Computed values

| compound | symmetry | system | functional | result |
|---|---|---|---|---|
| tetragonal BaLa2ZnTe5 | #140 | - | PBEsol | minimum optical phonon frequency ω_min at the Γ point (imaginary modes negative) 36.99 1/cm |
| monoclinic ZrTi2SnS8 | #10 | +0.75% (001) biaxial strain | r²SCAN+D3(BJ) | minimum optical phonon frequency ω_min at the Γ point (imaginary modes negative) -82.08 1/cm |
| rhombohedral ordered In0.6Ga0.4P | #160 | - | PBEsol | minimum optical phonon frequency ω_min at the Γ point (imaginary modes negative) 41.36 1/cm; directionally averaged lattice thermal conductivity κL at 300 K 31.86 W m-1 K-1; κL perpendicular to c at 300 K 34.28 W m-1 K-1; κl,avg (300 K, no isotope scattering) 32.52 W m-1 K-1 |
| tetragonal platinum(II) sulfide | - | (100) in-plane biaxial strain of -4.5%, no out-of-plane cell relaxation | PBEsol | minimum optical phonon frequency ω_min at the Γ point (imaginary modes negative) 109.1 1/cm |
| tetragonal Ru4Ni5 | #139 | - | HSE06 | minimum optical phonon frequency ω_min at the Γ point (imaginary modes negative) 128.6 1/cm |
| trigonal HfPtS4 | #164 | +2% (0001) biaxial strain | rVV10 | minimum optical phonon frequency ω_min at the Γ point (imaginary modes negative) 28.08 1/cm |
| 2H-silver | - | - | HSE06 | minimum optical phonon frequency ω_min at the Γ point (imaginary modes negative) 69.84 1/cm |
| orthorhombic Mg3S2Se | #71 | - | r²SCAN | minimum optical phonon frequency ω_min at the Γ point (imaginary modes negative) 125.9 1/cm; directionally averaged lattice thermal conductivity κL at 300 K 6.458 W m-1 K-1; κl,avg (300 K, no isotope scattering) 6.605 W m-1 K-1 |
| orthorhombic Cu2CdTiS2Se2 | #42 | - | PBEsol | minimum optical phonon frequency ω_min at the Γ point (imaginary modes negative) 49.41 1/cm |
| tetragonal NbGeP | #129 | - | PBEsol | minimum optical phonon frequency ω_min at the Γ point (imaginary modes negative) 107.3 1/cm |
| half-Heusler TiPtGe | - | +0.75% [110] uniaxial strain | r²SCAN | minimum optical phonon frequency ω_min at the Γ point (imaginary modes negative) 194.1 1/cm; mean electronic dielectric constant ε∞ 17.50; isotropically averaged refractive index n(λ → ∞) 4.184 |
| VMoSi2C4 | P3m1 | - | HSE06 | minimum optical phonon frequency ω_min at the Γ point (imaginary modes negative) 94.84 1/cm |
| cubic LuNbAl4 | #216 | - | r²SCAN | minimum optical phonon frequency ω_min at the Γ point (imaginary modes negative) 135.7 1/cm |
| rhombohedral Sn5C4O | #166 | - | PBEsol | minimum optical phonon frequency ω_min at the Γ point (imaginary modes negative) -64.59 1/cm |
| tetragonal BaCa4Cd | #123 | (001) in-plane biaxial strain of +3%, no out-of-plane cell relaxation | HSE06 | minimum optical phonon frequency ω_min at the Γ point (imaginary modes negative) 37.27 1/cm |
| cubic Ge6SiO8 | #216 | - | MACE-MPA-0 (machine-learned potential) | minimum optical phonon frequency ω_min at the Γ point (imaginary modes negative) -86.13 1/cm |